{"formula": "Mg8Pt2In", "sg": "C2/m", "xc": "r2SCAN", "volume of the unit cell [Å³]": 467.3, "number of formula units Z": 2}
{"formula": "Mg3VRh4", "sg": "P4/mmm", "xc": "PBEsol", "cell volume V [Å³]": 114.2, "number of formula units Z": 1, "volume per atom [Å³]": 14.28}